DFT results

According to PBEsol+DMFT, Ag5Pt4Ni (Pmmm) has a maximum dynamically screened moment of a d shell in the paramagnetic state of 0.721 μB and a highest instantaneous on-site magnetic moment of the d electrons of 1.031 μB. At the PBEsol+DMFT level, HfTiMn2Cu8Ga4 (I4/mmm) shows a maximum dynamically screened moment of a d shell in the paramagnetic state of 3.566 μB and a highest instantaneous on-site magnetic moment of the d electrons of 3.699 μB. At the PBEsol+DMFT level, trigonal NiGe4 (P3121) shows a maximum dynamically screened moment of a d shell in the paramagnetic state of 0.051 μB, a highest instantaneous on-site magnetic moment of the d electrons of 1.001 μB and a quasiparticle mass enhancement 1/Z of 1.068. According to PBEsol+DMFT, trigonal Sr3Ti2RuO9 (P-3m1) has a maximum dynamically screened moment of a d shell in the paramagnetic state of 1.592 μB and a highest instantaneous on-site magnetic moment of the d electrons of 2.003 μB.